Simulation summary

Compound	Space group	System	Theory	Remark	Result
cubic ordered Ge₀.₁₂₅Si₀.₈₇₅	P4̄3m	point defect V_Ge	r2SCAN with HSE06 band edges	-	ZPL energy for hole capture by the -1 charge state 0.75 eV; d_FC (hole capture, initial charge state -1) 0.14 eV; average phonon energy for hole capture in charge state -1 31 meV; lower limit of the Huang-Rhys parameter for hole capture at q = -1 4.7; classical hole capture barrier (q = -1) 0.62 eV; emission maximum assuming radiative hole capture by a center of charge -1 0.60 eV
monoclinic Hg1 Se3 Zn2	Cc	point defect F_Se, site at 0.14 0.09 0.4, multiplicity 4, Wyckoff letter a	r2SCAN+rVV10 with HSE06 band edges	-	zero-phonon transition energy for electron capture by the q = 0 defect 0.79 eV; relaxation energy for electron capture in charge state 0 0.48 eV; average phonon energy for electron capture in charge state 0 17 meV; lower bound on the HR factor for electron capture at charge 0 28.0; classical barrier for electron capture by multiphonon emission at a center of charge 0 0.05 eV
ilmenite MgSnO₃	-	point defect Li_Mg	r2SCAN with HSE06 band edges	-	zero-phonon transition energy for electron capture by the q = 0 defect 3.09 eV; relaxation energy for electron capture in charge state 0 1.12 eV; average phonon energy for electron capture in charge state 0 55 meV; lower bound on the HR factor for electron capture at charge 0 20.2; classical barrier for electron capture by multiphonon emission at a center of charge 0 0.88 eV; vertical emission energy for radiative electron capture by the 0 state 1.98 eV
orthorhombic S2 Sr3 Te1	Immm	point defect F_Te	r2SCAN+rVV10 with HSE06 band edges	-	ZPL energy for hole capture by the 0 charge state 2.25 eV; average phonon energy for hole capture in charge state 0 22 meV
trirutile-type Bi₂MgO₆	-	point defect Oᵢ	r2SCAN with HSE06 band edges	-	ZPL energy for hole capture by the +1 charge state 0.81 eV; d_FC (hole capture, initial charge state +1) 0.84 eV
orthorhombic ordered Sb₂Se₁.₅S₁.₅	Pmc2₁	point defect Ni_Sb, 2b (0.5, 0.42, 0.94)	r2SCAN+rVV10 with HSE06 band edges	-	zero-phonon transition energy for electron capture by the q = +1 defect 0.85 eV; relaxation energy for electron capture in charge state +1 0.88 eV; average phonon energy for electron capture in charge state +1 16 meV; lower bound on the HR factor for electron capture at charge +1 54.5; classical barrier for electron capture by multiphonon emission at a center of charge +1 0.00 eV
monoclinic In2 Se1 Te2	Cc	point defect V_In, site at 0 0.09 0, multiplicity 4, Wyckoff letter a	r2SCAN+rVV10 with HSE06 band edges	-	zero-phonon transition energy for electron capture by the q = +1 defect 1.08 eV; relaxation energy for electron capture in charge state +1 0.55 eV; vertical emission energy for radiative electron capture by the +1 state 0.53 eV; spectral width of the emission at T = 300 K (e⁻ capture, initial q = +1) 0.40 eV
orthorhombic Cs1 Te3 Tm1 Zn1	Cmcm	zinc-site vanadium	r2SCAN+rVV10 with HSE06 band edges	-	zero-phonon transition energy for electron capture by the q = +1 defect 1.45 eV; relaxation energy for electron capture in charge state +1 0.35 eV; average phonon energy for electron capture in charge state +1 15 meV; lower bound on the HR factor for electron capture at charge +1 24.2; classical barrier for electron capture by multiphonon emission at a center of charge +1 0.85 eV; vertical emission energy for radiative electron capture by the +1 state 1.10 eV
monoclinic I2 O11 S2	P2₁/c	point defect F_O, 4e Wyckoff site, (x, y, z) = (0.08, 0.67, 0.68)	r2SCAN+rVV10 with HSE06 band edges	-	ZPL energy for hole capture by the -1 charge state 2.68 eV; d_FC (hole capture, initial charge state -1) 1.20 eV; average phonon energy for hole capture in charge state -1 37 meV; classical hole capture barrier (q = -1) 0.46 eV; emission maximum assuming radiative hole capture by a center of charge -1 1.48 eV; full width at half maximum of the emission band at 300 K for hole capture at charge -1 0.63 eV
monoclinic C3 N6 Y2	C2/m	point defect O_N, lattice site 4i, frac. coords [0.01, 0, 0.24]	r2SCAN with HSE06 band edges	-	ZPL energy for hole capture by the -1 charge state 2.72 eV
rutile MgF₂	-	point defect O_F	DD-RSH-CAM	further charges may be stable	ZPL energy for hole capture by the -1 charge state 8.98 eV; d_FC (hole capture, initial charge state -1) 1.98 eV; average phonon energy for hole capture in charge state -1 65 meV; lower limit of the Huang-Rhys parameter for hole capture at q = -1 30.4; classical hole capture barrier (q = -1) 6.19 eV; emission maximum assuming radiative hole capture by a center of charge -1 7.00 eV
monoclinic Ag4 P2 S7	C2/c	point defect F_S, Wyckoff position 8f (0.0, 0.37, 0.6)	r2SCAN with HSE06 band edges	-	zero-phonon transition energy for electron capture by the q = 0 defect 1.55 eV; relaxation energy for electron capture in charge state 0 0.90 eV; average phonon energy for electron capture in charge state 0 25 meV; classical barrier for electron capture by multiphonon emission at a center of charge 0 0.12 eV; vertical emission energy for radiative electron capture by the 0 state 0.65 eV; spectral width of the emission at T = 300 K (e⁻ capture, initial q = 0) 0.53 eV